Crystal; Symmetry; Method; Remark; Result
RuRhCo; Imm2, orthorhombic; PET-OMat-S (machine-learned potential); -; "unit cell volume 76.99 Å³; number of formula units Z 2"
RbCoO3; P63/mmc, hexagonal; r²SCAN; -; unit cell volume (10 atoms) 146.9 Å³
Gd4NiHf2O12; P1, triclinic; r²SCAN; -; "unit cell volume (Z = 1) 250.2 Å³; volume per atom 13.17 Å³"
CaCd2Sb2; P-3m1; GGA-PBEsol; -; unit cell volume (5 atoms) 139.6 Å³
Li3IrF6; R3; r²SCAN; -; "unit cell volume (hexagonal axes) 303.9 Å³; number of formula units Z 3"
Ag2VO2(AsO4); P-1, triclinic; r²SCAN; -; "unit cell volume 261.6 Å³; number of atoms in the cell 20"
TaNbC2; P3m1, trigonal; GGA-PBE; -; "unit cell volume 135.0 Å³; number of formula units Z 3"
ErIrGa; Pnma, orthorhombic; r²SCAN; -; unit cell volume (Z = 4) 221.4 Å³
Li3Cu4CoO8; C2/m, monoclinic; r²SCAN; -; unit cell volume (Z = 2) 285.4 Å³
Na4HgP2; R-3m, rhombohedral; WC; -; unit cell volume (hexagonal axes, Z = 3) 544.6 Å³
WNbCuAl5; P4/mmm; GGA-PBE; -; "unit cell volume 122.6 Å³; number of atoms in the cell 8; volume per atom 15.32 Å³"
TaAl3; Pm-3m; SevenNet-l3i5 (machine-learned potential); -; "unit cell volume 63.73 Å³; number of atoms in the cell 4"
t-Te; -; PBE+D3(BJ); -; unit cell volume (3 atoms) 96.18 Å³
W2P3; P-6m2, hexagonal; r2SCAN+SOC; -; "unit cell volume 78.22 Å³; number of formula units Z 1"
Sn4C3Ge; Amm2, orthorhombic; r²SCAN; -; "unit cell volume (Z = 2) 304.2 Å³; volume per atom 19.01 Å³"
EuMg2Ag4; I4/mmm, tetragonal; GGA-PBEsol; -; unit cell volume (Z = 2) 279.6 Å³
Hf4Mo3; C2/m, monoclinic; r²SCAN; -; "unit cell volume 263.1 Å³; number of formula units Z 2"
MnZnF4; I41/a, tetragonal; PET-OMat-S (machine-learned potential); not the ground state; "unit cell volume 292.5 Å³; number of atoms in the cell 24"
Na3BO3; Cmcm; GGA-PBE; -; unit cell volume (Z = 4) 344.1 Å³
LaEuN2; R-3m; r²SCAN; -; "unit cell volume (hexagonal axes) 208.7 Å³; number of formula units Z 3"
Ba7Sc6Al2O19; P63/mmc, hexagonal; r²SCAN; -; unit cell volume (68 atoms) 1028 Å³
SrHfI2; P-3m1; GGA-PBEsol; -; unit cell volume (4 atoms) 111.8 Å³
ZrVCo; Cmcm, orthorhombic; r²SCAN; -; unit cell volume (24 atoms) 359.0 Å³
ZrHfO4; I-4m2; GGA-PBEsol; -; "unit cell volume 168.7 Å³; number of formula units Z 2"